Computed values

Crystal & Symmetry & Theory & Hull distance [meV per atom] & E_coh [eV/atom] & Theoretical density [g cm⁻³] \\
\hline
FeAsP & Pmn21 & DFT (r2SCAN) & 31 & 3.91 & 6.50 \\